Simulation summary

With r2SCAN+rVV10, we obtain for monoclinic Sr2LaAgTe4 (P2/m, #10) an elastic modulus c11 of 62.4 GPa, an elastic modulus c12 of 26.9 GPa, an elastic modulus c13 of 34.3 GPa, an elastic modulus c22 of 71.4 GPa, an elastic modulus c23 of 30.8 GPa and an elastic modulus c33 of 63.4 GPa. Calculations on carbon replacing oxygen (CO) in orthorhombic Ga2O3 (Pbcn, #60) (8d site (0.15, 0.39, 0.4)) with r2SCAN with HSE06 band edges (remark: further charges may be stable) yield an unpaired-electron count n_unp at a net charge of +4 of 0.00, an unpaired-electron count n_unp at a net charge of 0 of 0.00, an unpaired-electron count n_unp at a net charge of -1 of 1 and an unpaired-electron count n_unp at a net charge of -2 of 0.00. Calculations on tetragonal Sc2Sn (P4/nmm, #129) with hybrid DFT (HSE06) yield a calculated bandgap of 0.00 eV. Calculations on Al on Zn's site next to Si on Ga's site in InGaZnO4 (P2/m) (an ordered alloy) with hybrid DFT (HSE06) yield a μ_spin(q = +2) of 0 μ_B.